Calculated properties

Al6TeO12 (No. 148) by SevenNet-l3i5 (machine-learned potential) => heat of formation -2.48 eV/atom
Ga3BN4 (No. 8) by r²SCAN => heat of formation -0.56 eV/atom
Ti6Co16Si7 (Fm-3m) by r²SCAN => heat of formation -0.53 eV/atom
CsLuSe2 (cesium lutetium selenide) (No. 164) by MS0 => heat of formation -1.76 eV/atom
LuMoC2 (lutetium molybdenum carbide) (No. 194) by r²SCAN => heat of formation -0.35 eV/atom
Ca2YFe4SbO12 (P-1) by r2SCAN+U => heat of formation -2.38 eV/atom
Zr5TiGa2C2 (zirconium titanium gallium carbide) (No. 38) by PBEsol => heat of formation -0.72 eV/atom
Ga2Na2SSe3 (No. 5) by HSE06 => heat of formation -1.01 eV/atom
Ta7C (tantalum carbide) (No. 12) by r²SCAN => heat of formation -0.18 eV/atom
Ni3Al5 (Cmmm) by r²SCAN (remark: doubtful: it includes the strain energy of another functional's geometry) => heat of formation -0.45 eV/atom
ordered Sn0.5Si0.5O2 (No. 216) by RPA@r2SCAN => heat of formation -2.18 eV/atom
GaB5N3As3 (No. 8) by PET-OMAD-S (machine-learned potential) => heat of formation -0.27 eV/atom